compound; symmetry; method; result
Cu2In2S3Se; C2; PBEsol; "unit cell volume 345.4 Å³; number of formula units Z 2"
Ca2CdO3; Immm, No. 71; r²SCAN; "conventional cell volume 161.8 Å³; number of formula units Z 2; volume per atom 13.48 Å³"
adelite (CaMg(AsO4)(OH)); -; r²SCAN; "unit-cell volume (36 atoms) 394.9 Å³; volume per atom 10.97 Å³"
BaSr3Cu2Si4O14; Cm, No. 8; r²SCAN0; unit cell volume (48 atoms) 673.1 Å³
pyrite-type tin dioxide; Pa-3, No. 205; rigid-ion Morse (force field); "unit cell volume 133.3 Å³; number of atoms in the cell 12"
Ga2Al3P4As; R3m, No. 160; GFN1-xTB (tight binding); "volume of the conventional unit cell (hexagonal axes) 656.9 Å³; number of formula units Z 3"
orthorhombic calcium hydride; -; SevenNet-0 (machine-learned potential); "volume of the conventional unit cell 143.1 Å³; number of formula units Z 4; volume per atom 11.92 Å³"
Ni3AuAl2; P6/mmm, No. 191; r²SCAN; "unit-cell volume 86.58 Å³; number of formula units Z 1"
Ti3Te; Pm-3m, No. 221; PET-OMAD-S (machine-learned potential); cell volume (Z = 1) 67.99 Å³
CdSnO2; P4mm, No. 99; vdW-DF-cx; unit cell volume (Z = 1) 67.79 Å³
ZrMnFe; Amm2, No. 38; PBEsol; cell volume V (Z = 8) 328.1 Å³
potassium metaphosphate (KPO3); Pbcm, No. 57; r²SCAN; "unit cell volume 279.4 Å³; number of formula units Z 4; volume per atom 13.97 Å³"